- hexagonal SnCuEr in P6_3/mmc, no. 194: DFT-r2SCAN cell volume V 126.7 Å³, number of atoms in the cell 6